Calculated properties

AgPdSnS4 (space group #74) by r²SCAN => Fermi-level density of states g(EF) in the presence of SOC 0.26 per eV per atom
CoIrGa2 (space group #123) by r²SCAN => Fermi-level density of states g(EF) in the presence of SOC 0.21 per eV per atom
CoNiSn4 (space group #123) by r²SCAN => Fermi-level density of states g(EF) in the presence of SOC 0.28 per eV per atom
HfPd9Te2 (space group #123) by r²SCAN => Fermi-level density of states g(EF) in the presence of SOC 0.59 per eV per atom
Ca3PdSn5 (space group #189) by r²SCAN => Fermi-level density of states g(EF) in the presence of SOC 0.37 per eV per atom
Sc3Hf3FeAs2 (space group #189) by r²SCAN => Fermi-level density of states g(EF) in the presence of SOC 0.60 per eV per atom
Au4In3Sn3 (space group #8) by r²SCAN => Fermi-level density of states g(EF) in the presence of SOC 0.32 per eV per atom
VAt3 (space group #193) by r²SCAN+rVV10 => Fermi-level density of states g(EF) in the presence of SOC 0.45 per eV per atom
YPt2Ag (space group I4/mmm) by r²SCAN => Fermi-level density of states g(EF) in the presence of SOC 0.30 per eV per atom
ScMgAu (space group P-62m) by r²SCAN => Fermi-level density of states g(EF) in the presence of SOC 0.75 per eV per atom
Y5Sc4Ir4 (space group #87) by r²SCAN => Fermi-level density of states g(EF) in the presence of SOC 0.96 per eV per atom, E_coh (SOC) 5.48 eV atom⁻¹
HfFe (space group #221) by r²SCAN => Fermi-level density of states g(EF) in the presence of SOC 0.34 per eV per atom, E_coh (SOC) 5.46 eV atom⁻¹
YbNiGa4 (space group Cmcm) by r²SCAN => Fermi-level density of states g(EF) in the presence of SOC 0.50 per eV per atom
ScMn6Sn2Ge4 (space group P6/mmm) by r²SCAN => Fermi-level density of states g(EF) in the presence of SOC 0.33 per eV per atom
CuGaZrTe3 (space group #11) by r²SCAN+rVV10 => Fermi-level density of states g(EF) in the presence of SOC 0.03 per eV per atom
Zr3Pt4Zn2 (space group C2/m) by r²SCAN => Fermi-level density of states g(EF) in the presence of SOC 0.57 per eV per atom, E_coh (SOC) 5.38 eV atom⁻¹
Au3Sn2Si (space group #15) by r²SCAN => Fermi-level density of states g(EF) in the presence of SOC 0.36 per eV per atom
Ta2Si (space group #62) by r²SCAN => Fermi-level density of states g(EF) in the presence of SOC 0.28 per eV per atom, E_coh (SOC) 7.15 eV atom⁻¹
Y4Mg3Pt (space group #123) by r²SCAN => Fermi-level density of states g(EF) in the presence of SOC 0.68 per eV per atom, E_coh (SOC) 3.73 eV atom⁻¹
Hf3Ta2Ge3 (space group #193) by r²SCAN => Fermi-level density of states g(EF) in the presence of SOC 0.51 per eV per atom
Rb3TlCe3S8 (space group R-3m) by r²SCAN+rVV10 => Fermi-level density of states g(EF) in the presence of SOC 1.06 per eV per atom
MoPt2GeSi2 (space group Pmc21) by r²SCAN => Fermi-level density of states g(EF) in the presence of SOC 0.20 per eV per atom
Mg2ZrIr2 (space group #65) by r²SCAN => Fermi-level density of states g(EF) in the presence of SOC 0.31 per eV per atom, E_coh (SOC) 4.92 eV atom⁻¹
Am2VO4 (space group #139) by r²SCAN+U => Fermi-level density of states g(EF) in the presence of SOC 1.31 per eV per atom